Within RPBE, Mo [Im-3m] is found to have a volume of the conventional unit cell (2 atoms) of 31.94 Å³ and a volume per atom of 15.97 Å³. Within DFT-r2SCAN, Ag7Fe2O2Cl9 [#139] is found to have a conventional cell volume (40 atoms) of 831.2 Å³ and a volume per atom of 20.78 Å³. Within optB88-vdW, cubic lithium bismuthide [#225] is found to have a unit cell volume (16 atoms) of 299.5 Å³. GeSiCSn [#160] was studied in rVV10, where its unit-cell volume (hexagonal axes, Z = 3) equals 220.8 Å³.